Within LAK, ZnNaP (No. 129) is found to have a volume of the unit cell of 113.0 Å³, a number of formula units Z of 2 and a volume per atom of 18.83 Å³.
orthorhombic Ga2Se3 (Imm2) was studied in r2SCANh, where its unit-cell volume equals 252.0 Å³ and its number of atoms in the cell equals 10.
Within HSEsol, CaBeNH (P3m1) is found to have a unit cell volume of 39.95 Å³, a number of atoms in the cell of 4 and a volume per atom of 9.987 Å³.
Within EAM (force field), Mg3Ni2Cu (Cmmm) is found to have a unit cell volume of 202.6 Å³ and a number of formula units Z of 2.
Within PET-OMat-S (machine-learned potential), AuRb3Cl2 (No. 139) is found to have a unit-cell volume of 480.8 Å³, a number of atoms in the cell of 12 and a volume per atom of 40.06 Å³.
SnSi2O6 (No. 5) was studied in GGA-PBE, where its unit cell volume equals 267.9 Å³, its number of formula units Z equals 2 and its volume per atom equals 14.88 Å³.
Within r²SCAN, KB4N4 (No. 187) is found to have a unit cell volume (9 atoms) of 177.7 Å³.
Within AM05, NiO (Fm-3m) is found to have a volume of the unit cell of 69.76 Å³ and a number of formula units Z of 4.
Within r²SCAN, TiTaRu2 (Fm-3m) is found to have a cell volume of 242.5 Å³ and a number of atoms in the cell of 16.
B2PAs (No. 115) was studied in r2SCAN+D3(BJ), where its unit cell volume equals 50.02 Å³ and its number of atoms in the cell equals 4.
GeSc2Se2Te2 (No. 44) was studied in optB88-vdW, where its unit cell volume equals 379.0 Å³ and its number of atoms in the cell equals 14.
Within r²SCAN, Ba4Ca3 (I4/mmm) is found to have a unit cell volume of 793.0 Å³ and a number of atoms in the cell of 14.